{"formula": "Sc3CoB7", "sg": "Cmcm", "xc": "r2SCAN", "imaginary part of the dielectric constant due to interband transitions at 3 eV": 16, "imaginary part of the dielectric constant due to interband transitions at 5 eV": 8.4}
{"formula": "ScCuSi", "sg": "Pnma", "xc": "r2SCAN", "imaginary part of the dielectric constant due to interband transitions at 0.5 eV": 32, "imaginary part of the dielectric constant due to interband transitions at 0.75 eV": 34, "imaginary part of the dielectric constant due to interband transitions at 1 eV": 30, "imaginary part of the dielectric constant due to interband transitions at 1.25 eV": 21, "imaginary part of the dielectric constant due to interband transitions at 1.5 eV": 24, "imaginary part of the dielectric constant due to interband transitions at 2 eV": 20}
{"formula": "Cr2CoRh", "sg": "Pmmm", "xc": "r2SCAN", "imaginary part of the dielectric constant due to interband transitions at 0.5 eV": 111, "imaginary part of the dielectric constant due to interband transitions at 0.75 eV": 67, "imaginary part of the dielectric constant due to interband transitions at 1 eV": 46, "imaginary part of the dielectric constant due to interband transitions at 1.25 eV": 40, "imaginary part of the dielectric constant due to interband transitions at 1.5 eV": 29, "imaginary part of the dielectric constant due to interband transitions at 2 eV": 23}
{"formula": "BaPtIn", "sg": "P213", "xc": "r2SCAN", "imaginary part of the dielectric constant due to interband transitions at 3 eV": 11, "imaginary part of the dielectric constant due to interband transitions at 5 eV": 4.3}